Computed values

Ba<sub>2</sub>YbTl<sub>2</sub>H<sub>2</sub> [I4/mmm, tetragonal]
functional: r2SCAN
magnetic moment: 0.00 μB per formula unit

NbW4Ge2Si8 [I4/mmm]
functional: PBEsol
magnetic moment: 0.00 μB per formula unit

Mg2Ru2Sn [P4/mbm]
functional: r2SCAN
magnetic moment: 0.61 μB per formula unit

Ba<sub>3</sub>Ce<sub>4</sub>O<sub>9</sub> [R3, rhombohedral]
functional: r2SCAN
magnetic moment: 4.0 μB per formula unit

K<sub>2</sub>Cu<sub>9</sub>S<sub>7</sub> [Imm2, orthorhombic]
functional: r2SCAN
magnetic moment: 0.00 μB per formula unit

CuZn<sub>4</sub>O<sub>5</sub> [I-4m2, tetragonal]
functional: AM05
magnetic moment: 0.00 μB per formula unit

Cr<sub>2</sub>CuH<sub>2</sub> [I4/mmm, tetragonal]
functional: PBEsol
magnetic moment: 0.00 μB per formula unit

hematophanite (Pb<sub>4</sub>Fe<sub>3</sub>O<sub>8</sub>Cl)
functional: HSE06
remark: other calculations of this phase find no net moment
magnetic moment: 15.00 μB per formula unit